Computed values

Formula, Symmetry, System, Method, Work function Φ [eV]
GeSc4Se3 (001), I4/mmm, Sc2GeSe termination above Sc, r²SCAN, 3.6
BaMgIn11, C2/m, "(021) surface, ending in half a plane of In over In and MgIn3", r²SCAN, 4.0
Co2CuGe2, Pmma, (211) surface, r²SCAN, 4.7
Ca2FeGe4Ni3 (101), P-4m2, a half layer of Ca termination above NiGe, r²SCAN, 3.2
Cu3Pt (100), I4/mmm, 5.6 Å film, rev-vdW-DF2, 5.2
AuGeTb (10-12), P6_3mc, Au termination above Ge and 2 Tb, r²SCAN, 3.7
As2Ni4Zr (211), P4_2/mnm, -, r²SCAN, 4.5
Pu3Si2 (100), P2_1/c, Si termination above Pu, r²SCAN, 3.4